Calculated properties

crystal	space group	functional	result
monoclinic K2Pt(CN)4Br2	#14	r2SCAN	electrons per atom (filled shells, N 2p) 3.6; band centre from the valence band top (filled shells, N 2p) -2.41 eV; electrons per atom (filled shells, Br 4p) 5.3; band centre from the valence band top (filled shells, Br 4p) -1.03 eV
monoclinic Ba5AlI5	#12	r2SCAN+rVV10	electrons per atom (filled shells, Ba 5p) 6.0; band centre from the Fermi level (filled shells, Ba 5p) -14.76 eV; electrons per atom (filled shells, Al 3p) 3.9; band centre from the Fermi level (filled shells, Al 3p) -0.34 eV; electrons per atom (filled shells, I 5p) 5.7; band centre from the Fermi level (filled shells, I 5p) -4.88 eV
tetragonal TaCu5Au4	#123	r2SCAN	electrons per atom (filled shells, Ta 5d) 4.2; band centre from the Fermi level (filled shells, Ta 5d) -2.51 eV; electrons per atom (filled shells, Cu 3d) 9.7; band centre from the Fermi level (filled shells, Cu 3d) -2.87 eV; electrons per atom (filled shells, Au 5d) 9.7; band centre from the Fermi level (filled shells, Au 5d) -4.93 eV
Cu3Au7	C2/m	r2SCAN	electrons per atom (filled shells, Cu 3d) 9.8; band centre from the Fermi level (filled shells, Cu 3d) -2.35 eV; electrons per atom (filled shells, Au 5d) 9.8; band centre from the Fermi level (filled shells, Au 5d) -4.62 eV
orthorhombic CrAu14Sb	#38	r2SCAN	electrons per atom (filled shells, Cr 3d) 5.0; band centre from the Fermi level (filled shells, Cr 3d) -1.55 eV; electrons per atom (filled shells, Au 5d) 9.8; band centre from the Fermi level (filled shells, Au 5d) -4.34 eV; electrons per atom (filled shells, Sb 5s) 1.8; band centre from the Fermi level (filled shells, Sb 5s) -9.64 eV
orthorhombic ThSn2	#63	r2SCAN	electrons per atom (filled shells, Th 6d) 3.0; band centre from the Fermi level (filled shells, Th 6d) -2.34 eV; electrons per atom (filled shells, Th 5f) 0.4; band centre from the Fermi level (filled shells, Th 5f) -1.47 eV; electrons per atom (filled shells, Sn 5s) 1.4; band centre from the Fermi level (filled shells, Sn 5s) -7.23 eV
rhombohedral Ti2SbSe2	#166	r2SCAN+rVV10	electrons per atom (filled shells, Ti 3d) 2.8; band centre from the Fermi level (filled shells, Ti 3d) -2.52 eV; electrons per atom (filled shells, Sb 5s) 1.6; band centre from the Fermi level (filled shells, Sb 5s) -9.95 eV; electrons per atom (filled shells, Sb 5p) 3.8; band centre from the Fermi level (filled shells, Sb 5p) -3.22 eV
Ca2CuSn2	C2/m	r2SCAN	electrons per atom (filled shells, Cu 3d) 9.8; band centre from the Fermi level (filled shells, Cu 3d) -3.01 eV; electrons per atom (filled shells, Sn 5s) 1.6; band centre from the Fermi level (filled shells, Sn 5s) -7.30 eV; electrons per atom (filled shells, Sn 5p) 3.7; band centre from the Fermi level (filled shells, Sn 5p) -2.08 eV
TcOCl4	P21/c	r2SCAN+rVV10	electrons per atom (filled shells, Tc 4d) 4.8; band centre from the valence band top (filled shells, Tc 4d) -4.65 eV; electrons per atom (filled shells, O 2p) 4.3; band centre from the valence band top (filled shells, O 2p) -4.76 eV; electrons per atom (filled shells, Cl 3p) 5.3; band centre from the valence band top (filled shells, Cl 3p) -2.05 eV
triclinic C20H6F8N6O6	#2	r2SCAN+rVV10	electrons per atom (filled shells, C 2p) 2.2; band centre from the valence band top (filled shells, C 2p) -5.80 eV; electrons per atom (filled shells, H 1s) 0.7; band centre from the valence band top (filled shells, H 1s) -4.89 eV; electrons per atom (filled shells, O 2p) 4.1; band centre from the valence band top (filled shells, O 2p) -4.71 eV
orthorhombic FrPH2	#59	r2SCAN+rVV10	electrons per atom (filled shells, P 3p) 4.0; band centre from the valence band top (filled shells, P 3p) -2.24 eV; electrons per atom (filled shells, H 1s) 1.0; band centre from the valence band top (filled shells, H 1s) -6.81 eV
monoclinic Pd8In2Sn	#12	r2SCAN	electrons per atom (filled shells, Sn 5s) 1.3; band centre from the Fermi level (filled shells, Sn 5s) -8.17 eV; electrons per atom (filled shells, Sn 5p) 2.5; band centre from the Fermi level (filled shells, Sn 5p) -4.07 eV
Ga2Al2As2O9	Pbam	r2SCAN	electrons per atom (filled shells, Ga 4s) 0.5; band centre from the valence band top (filled shells, Ga 4s) -6.20 eV; electrons per atom (filled shells, Ga 4p) 0.8; band centre from the valence band top (filled shells, Ga 4p) -3.76 eV; electrons per atom (filled shells, Al 3p) 0.7; band centre from the valence band top (filled shells, Al 3p) -4.35 eV
monoclinic BaAgCrSe3	#11	r2SCAN	electrons per atom (filled shells, Se 4p) 4.9; band centre from the valence band top (filled shells, Se 4p) -2.84 eV
trigonal CaHfTeO6	#163	r2SCAN	electrons per atom (filled shells, Hf 5d) 1.6; band centre from the valence band top (filled shells, Hf 5d) -2.80 eV; electrons per atom (filled shells, Te 5s) 0.7; band centre from the valence band top (filled shells, Te 5s) -8.63 eV; electrons per atom (filled shells, Te 5p) 1.2; band centre from the valence band top (filled shells, Te 5p) -4.86 eV
rhombohedral ordered Hf1.5Zr1.5Al	#155	r2SCAN	electrons per atom (filled shells, Hf 5d) 3.0; band centre from the Fermi level (filled shells, Hf 5d) -1.56 eV; electrons per atom (filled shells, Zr 4d) 3.1; band centre from the Fermi level (filled shells, Zr 4d) -1.52 eV; electrons per atom (filled shells, Al 3p) 2.5; band centre from the Fermi level (filled shells, Al 3p) -2.32 eV